Calculated properties

Within DFT-r2SCAN, P in place of Si at the interface of Al(001) on Si(001) (1.69×10¹⁴ per cm²) (remark: the contact is strongly strained; the reference site may not be converged; a lone dopant may differ; an idealized interface; this method failed its lab check) is found to have an impurity energy at the interface relative to the Si interior of -1.43 eV. Within DFT-HSE06, an interfacial C_Ge or C_Si defect in the Ge/Si(001) heterostructure (1.69×10¹⁴ atoms/cm²) is found to have an impurity energy at the interface relative to the Si interior of -0.04 eV, an impurity energy at the interface relative to the Ge interior of -0.39 eV, a partitioning energy (bulk Ge minus bulk Si) of 0.35 eV and a change in the band-edge discontinuities (Ge side minus Si side) of -0.01 eV. Within DFT-r2SCAN, aluminum impurity on the Si site at the Si(001)/SiO2 interface, structural model including a dimer (0.42×10¹⁴ atoms/cm²) (remark: an idealized interface; this method failed its lab check) is found to have an impurity energy at the interface relative to the Si interior of -0.97 eV. Within DFT-r2SCAN, carbon replacing silicon at the interface between Er3Si5(0001) and Si(111) (1.3×10¹⁴ atoms/cm²) (remark: another sort of site lies lower; an idealized interface; this method failed its lab check) is found to have an impurity energy at the interface relative to the Si interior of -0.06 eV, an interface segregation energy with respect to a bulk-like site in Er3Si5 of -0.60 eV, an E(impurity in Er3Si5) − E(impurity in Si) of 0.54 eV and a change in electron barrier height upon doping of 0.03 eV. Within DFT-r2SCAN, substitutional P on the Ge/Si site at the Ti5Si3(0001)/Si0.5Ge0.5(111) interface (0.63×10¹⁴ atoms/cm²) (remark: another sort of site lies lower; the contact is strongly strained; the reference site may not be converged; an idealized interface; this method failed its lab check) is found to have an interface segregation energy with respect to a bulk-like site in Si0.5Ge0.5 of -1.98 eV and an interface segregation energy with respect to a bulk-like site in Ti5Si3 of -0.74 eV. zinc replacing germanium or silicon at the interface between the Ge layer and the Si0.25Ge0.75(001) substrate (1.59×10¹⁴ atoms/cm²) was studied in DFT-r2SCAN (remark: the alloy is an ordered stand-in), where its interface segregation energy with respect to a bulk-like site in Si0.25Ge0.75 equals -0.16 eV, its impurity energy at the interface relative to the Ge interior equals 0.04 eV and its energy of transfer from bulk Si0.25Ge0.75 to bulk germanium equals -0.20 eV. Within DFT-r2SCAN, S in place of Si at the interface of CoSi2(110) on Si(110) (1.59×10¹⁴ per cm²) (remark: the contact is strongly strained; an idealized interface; this method failed its lab check) is found to have an impurity energy at the interface relative to the Si interior of -1.45 eV, an interface segregation energy with respect to a bulk-like site in CoSi2 of -0.74 eV and an E(impurity in CoSi2) − E(impurity in Si) of -0.72 eV. substitutional Zr on the Co site at the CoSi2(001)/Si(001) interface (7-fold model) (1.69×10¹⁴ atoms/cm²) was studied in DFT-r2SCAN (remark: another sort of site lies lower; the contact is strongly strained; a lone dopant may differ; an idealized interface; this method failed its lab check), where its interface segregation energy with respect to a bulk-like site in CoSi2 equals -3.19 eV. In in place of Si at the interface of TiSi(101) on Si(001) (1.69×10¹⁴ per cm²) was studied in DFT-r2SCAN (remark: an idealized interface; this method failed its lab check), where its impurity energy at the interface relative to the Si interior equals -1.04 eV, its interface segregation energy with respect to a bulk-like site in TiSi equals -1.69 eV, its E(impurity in TiSi) − E(impurity in Si) equals 0.65 eV and its change in electron barrier height upon doping equals 0.02 eV. Be in place of Ga or In at the interface of TiN(001) on In0.5Ga0.5As(001) (1.44×10¹⁴ per cm²) was studied in DFT-HSE06 (remark: the reference site may not be converged; an idealized interface; the same calculation in r2SCAN failed its lab check on Si and Ge), where its interface segregation energy with respect to a bulk-like site in In0.5Ga0.5As equals -0.47 eV. Within DFT-HSE06, an interfacial P_Ge or P_Si defect in the Ge/Si(110) heterostructure (1.59×10¹⁴ atoms/cm²) is found to have an impurity energy at the interface relative to the Si interior of 0.03 eV, an impurity energy at the interface relative to the Ge interior of -0.03 eV and a partitioning energy (bulk Ge minus bulk Si) of 0.06 eV. Within DFT-r2SCAN, N_Ge at the GaAs/Ge(001) heterointerface (0.78×10¹⁴ atoms/cm²) is found to have an impurity energy at the interface relative to the Ge interior of -0.49 eV. the O-for-As or O-for-P substitution at the heterointerface of In0.5Ga0.5P on (001)-oriented GaAs (1.56×10¹⁴ atoms/cm²) was studied in DFT-r2SCAN, where its interface segregation energy with respect to a bulk-like site in GaAs equals -0.57 eV, its interface segregation energy with respect to a bulk-like site in In0.5Ga0.5P equals -0.01 eV and its energy change on moving the impurity from the interior of GaAs to the interior of In0.5Ga0.5P equals -0.56 eV. Cu as an interstitial at the interface of In0.5Ga0.5P on GaAs(001) (0.78×10¹⁴ per cm²) was studied in DFT-r2SCAN, where its interface segregation energy with respect to a bulk-like site in GaAs equals -0.21 eV and its interface segregation energy with respect to a bulk-like site in In0.5Ga0.5P equals -0.04 eV.